First-principles data

Cs2Te5 (Cmcm) | r2SCAN+rVV10 | unit cell volume 1168 Å³ | number of atoms in the cell 28
AgAu3Al4O8 (R-3m) | SevenNet-0 (machine-learned potential) | unit cell volume (hexagonal axes, 48 atoms) 552.2 Å³
rock-salt magnesium sulfide (Fm-3m) | PET-MAD-S 1.6 (machine-learned potential) | unit cell volume (Z = 4) 141.2 Å³
rhombohedral YBe3As3 (R-3) | r²SCAN | unit cell volume (hexagonal axes, Z = 6) 752.6 Å³
cubic Laves phase HfV2 | GGA-PBE | unit cell volume (Z = 8) 394.0 Å³
rhombohedral MgAsSe3 (R-3) | r2SCAN+rVV10 | unit cell volume (hexagonal axes) 745.2 Å³ | number of atoms in the cell 30
CaSnO3 (R-3) | B3LYP | unit cell volume (hexagonal axes, Z = 6) 410.7 Å³
CsRbMnI6 (F-43m) | GGA-PBEsol | unit cell volume 1380 Å³ | number of atoms in the cell 36
monoclinic (H3O)2SnF6·2H2O (P2_1/c) | r2SCAN+rVV10 | unit cell volume 419.6 Å³ | number of formula units Z 2
orthorhombic Zn3CrN4 (Pmn2_1) | r²SCAN | unit cell volume (Z = 2) 180.5 Å³
C (Fd-3m) | GFN1-xTB (tight binding) | unit cell volume 44.53 Å³ | number of atoms in the cell 8
triclinic Mg5Zr (P-1) | r²SCAN | unit cell volume 133.8 Å³ | number of formula units Z 1
Co4Ni2PtCu5 (Pmm2) | EAM (force field) | unit cell volume (12 atoms) 138.0 Å³
FrZn3F9 (P6/mmm) | r²SCAN | unit cell volume 185.0 Å³ | number of atoms in the cell 13
orthorhombic Ca6Au2Si9 (Fmmm) | r²SCAN | unit cell volume 2991 Å³ | number of atoms in the cell 136 | volume per atom 21.99 Å³
cubic HfTaAl4 (F-43m) | PET-MAD-S 1.6 (machine-learned potential) | unit cell volume (24 atoms) 387.6 Å³ | volume per atom 16.15 Å³
Pb7Ti3O7I12 (P-3) | r²SCAN | unit cell volume (58 atoms) 1980 Å³
trigonal Zr2Ni6Al (P-3m1) | r²SCAN | unit cell volume 119.7 Å³ | number of atoms in the cell 9 | volume per atom 13.30 Å³
monoclinic ordered Sn0.25Ge0.75 (Cm) | vdW-DF3-opt2 | unit cell volume (16 atoms) 412.2 Å³
cubic Ba3Ir4Sn4 (I-43m) | r²SCAN | unit cell volume 560.8 Å³ | number of atoms in the cell 22
cubic Cd3PbS4 (Pm-3m) | PET-MAD-S 1.6 (machine-learned potential) | unit cell volume 174.6 Å³ | number of atoms in the cell 8
monoclinic SrP (C2/m) | SevenNet-0 (machine-learned potential) | unit cell volume 498.8 Å³ | number of formula units Z 8 | volume per atom 31.17 Å³
orthorhombic VNi7 (Amm2) | HSE03 | unit cell volume 170.1 Å³ | number of formula units Z 2
monoclinic VPdAg (C2/c) | GGA-PBEsol | unit cell volume 174.1 Å³ | number of atoms in the cell 12
GdGaO3 (Pnma) | r²SCAN | unit cell volume (20 atoms) 224.4 Å³
orthorhombic ordered Zr0.5Ti0.5VSi2 (Pmmm) | GGA-PBEsol | unit cell volume (8 atoms) 113.3 Å³
trigonal VWP2 (P-3m1) | HSE | unit cell volume (Z = 1) 53.99 Å³
monoclinic HfWTi2Si4 (Pm) | GGA-PBE | unit cell volume (8 atoms) 122.0 Å³
orthorhombic Lu2Rh5B4 (Fmmm) | r²SCAN | unit cell volume 580.0 Å³ | number of atoms in the cell 44
tetragonal Ti2CrPt9 (P4/mmm) | GGA-PBEsol | unit cell volume 176.3 Å³ | number of atoms in the cell 12 | volume per atom 14.69 Å³
monoclinic Cu3ScO3 (P2/c) | r²SCAN | unit cell volume (70 atoms) 865.9 Å³ | volume per atom 12.37 Å³
triclinic TiVP4O14 (P1) | MACE-MPA-0+D3(BJ) (machine-learned potential) | unit cell volume 261.8 Å³ | number of atoms in the cell 20 | volume per atom 13.09 Å³